crystal  symmetry  case  theory  remark  result
CdIn$_2$GeN$_4$  I$\bar{4}$2m, tetragonal  -  r2SCAN  -  F$_{vib}$(50 K) 66 meV/atom; F$_{vib}$(100 K) 64 meV/atom; F$_{vib}$(200 K) 53 meV/atom; F$_{vib}$(298 K) 35 meV/atom; F$_{vib}$(600 K) -57 meV/atom; F$_{vib}$(1000 K) -235 meV/atom
TaNb$_6$Bi  Pm$\bar{3}$, cubic  -  r2SCAN  -  imaginary part of the interband dielectric function at 0.5 eV 121; imaginary part of the interband dielectric function at 0.75 eV 89; imaginary part of the interband dielectric function at 1 eV 66; imaginary part of the interband dielectric function at 1.25 eV 54; imaginary part of the interband dielectric function at 1.5 eV 44; imaginary part of the interband dielectric function at 2 eV 26
In$_2$SiS$_3$  P$\bar{1}$, triclinic  p-type transport  r2SCAN with spin–orbit coupling  -  thermopower at 600 K for a doping level of 1e+18 cm⁻³ 644 uV/K; thermopower at 600 K for a doping level of 1e+19 cm⁻³ 447 uV/K; thermopower at 600 K for a doping level of 1e+20 cm⁻³ 254 uV/K; thermopower at 600 K for a doping level of 1e+21 cm⁻³ 89 uV/K
NiPdPtAu  P4mm  -  r2SCAN  -  magnetization 0.32 T; spin polarisation P(E$_F$) -55 %
Yb$_6$NpO$_{12}$  R$\bar{3}$, rhombohedral  -  r2SCAN  -  in-plane (ab) electron effective mass 34 m0; effective electron mass in the c direction 14 m0
La$_2$CrO$_6$  C2/c, monoclinic  -  r2SCAN  -  E$_{hull}$ 0.0 meV/atom; cohesive energy 6.19 eV per atom; ρ$_{calc}$ 5.51 g/cm³
CsKReS$_4$  P2$_1$/m, monoclinic  -  r2SCAN+rVV10  -  N(E$_F$) 0.43 per eV per atom
MgP$_2$  Cmce, orthorhombic  -  r2SCAN  -  incompressibility 69 GPa
In4AlN4Sb  R3m  +2% biaxial strain in the (0001) plane  SOGGA  -  electronic density of states near the Fermi level (within about 0.2 eV) 0.157 states/eV per atom
Fm-3m SnTe(100) on F-43m InP(110)  -  -  r2SCAN+rVV10 with HSE06 band edges  -  VBO (film − the substrate) 1.28 eV; CBO (film − the substrate) 0.157 eV
Ga$_3$AlP$_2$As$_2$  R3m, rhombohedral  -  r2SCAN+D4  -  calculated energy band gap 1.63 eV
Ca$_2$IrZn$_2$  Immm, orthorhombic  -  r2SCAN  -  N(E$_F$) including spin-orbit coupling 0.47 per eV per atom; cohesive energy with SOC 3.09 eV per atom
Y3O  R-3c  -  r2SCAN  -  average volume per atom 23.3 Å^3/atom
Al$_3$B$_2$N$_5$  R3m, rhombohedral  -  r2SCAN  -  average volume per atom 8.7 Å^3/atom
TiAs$_2$  Pnma, orthorhombic  -  r2SCAN  -  3d-projected local density of states at the Fermi level per eV per titanium atom 0.39; 4s-projected local density of states at the Fermi level per eV per arsenic atom 0.016; 4p-projected local density of states at the Fermi level per eV per arsenic atom 0.067
Sc$_3$Au$_2$In$_3$  P$\bar{6}$2m, hexagonal  -  r2SCAN  -  λ at the reflectance dip 400 nm; reflectivity at the dip wavelength 48 %
cubic ZrO$_2$(111) with an Ag$_3$Sn(100) overlayer  -  -  r2SCAN+rVV10  -  shortest film–substrate distance 2.45 Å; interface dipole (ID) 0.322 eV
K4ZnAs2  R-3m  -  r2SCAN+rVV10  -  ρ$_{calc}$ 2.47 g/cm³; signed distance to the hull of all other phases (positive above) -50 meV/atom; cohesive energy 2.21 eV per atom
MnFeCo$_3$Ni$_3$  Pmmm, orthorhombic  copper incorporated on the manganese sublattice, 1 out of 4  r2SCAN  doubtful: the cells may differ in a second way, such as a distortion that only some of them made, so their differences needn't come from the stated change  cell length a 3.609 Å; b 3.686 Å; cell parameter along the c axis 6.684 Å; mean dopant–neighbour distance over the 12 closest atoms 2.495 Å; atomic volume change ΔΩ/Ω$_0$ -0.667 %
CsMnVF$_6$  P312, trigonal  -  HSE06  -  magnetic moment per atom 0.78 Bohr magnetons per atom
AcInTe$_2$  P2$_1$/m, monoclinic  -  r2SCAN  -  direction-averaged optical dielectric constant 11.69; directionally averaged long-wavelength refractive index 3.419
Sc$_6$RuCu  I4/mmm, tetragonal  -  r2SCAN  -  N(E$_F$) 0.79 per eV per atom
Zr$_2$SnC MAX phase  -  -  r2SCAN+D4  -  incompressibility 139 GPa
Ti3WN4  Pm-3m  -  r2SCAN  -  modulus of rigidity (G) 172 GPa; Young modulus 438 GPa
ZnPtF$_6$  R$\bar{3}$, rhombohedral  platinum on the zinc site  DD-RSH-CAM  -  (+/2+) thermodynamic transition level above the valence band edge 2.26 eV; (+/2+) thermodynamic transition level below the conduction band edge 5.23 eV; (0/+) thermodynamic transition level above the valence band edge 3.97 eV; (0/+) thermodynamic transition level below the conduction band edge 3.52 eV
L21 Co$_2$TiSi  -  -  r2SCAN  -  high-frequency edge of the phonon DOS 403 cm-1; average phonon frequency 253 cm-1; equivalent Debye temperature for the first phonon frequency moment 485 K; largest gap in the vibrational density of states (VDOS) 0 cm-1; zero-point energy (ZPE) 47.0 meV/atom; constant-volume specific heat capacity at 298 K 0.452 kJ/(kg K)
CaY$_2$O$_4$  Cmcm, orthorhombic  absolute temperature 300 K  r2SCAN  -  κ$_L$ along a 7.0 W m⁻¹ K⁻¹; κ$_L$,b 4.8 W m⁻¹ K⁻¹; c-axis lattice thermal conductivity 4.1 W m⁻¹ K⁻¹
amorphous Ge–Si–Se–S (41 at.% Ge, 25 at.% Si, 29 at.% Se and 5 at.% S)  -  -  r2SCAN+rVV10  a learned potential made the glass; this method failed its lab check; its conductivities tend to be low  κ$_{AF}$(100 K) 0.205 W m⁻¹ K⁻¹; κ$_{AF}$(150 K) 0.226 W m⁻¹ K⁻¹; κ$_{AF}$(200 K) 0.236 W m⁻¹ K⁻¹; κ$_{AF}$(250 K) 0.241 W m⁻¹ K⁻¹; κ$_{AF}$(400 K) 0.247 W m⁻¹ K⁻¹; κ$_{AF}$(500 K) 0.249 W m⁻¹ K⁻¹
NaCo2Ga3  Cmcm  -  r2SCAN  -  magnetic moment per atom 0.00 Bohr magnetons per atom
Ta$_4$CP$_2$  P$\bar{6}$2m, hexagonal  -  r2SCAN  -  mean net atomic charge of Ta from Bader analysis 1.30 e; mean net atomic charge of C from Bader analysis -2.01 e; mean net atomic charge of P from Bader analysis -1.59 e
RbGaP$_4$O$_{12}$  C2/m, monoclinic  -  HSE06  -  calculated smallest direct gap 6.87 eV; calculated energy gap including spin-orbit interaction 6.87 eV
La$_4$Bi$_3$Te  P2/c, monoclinic  -  r2SCAN+SOC  doubtful: it includes the strain energy of another functional's geometry  enthalpy of formation -1.46 eV per atom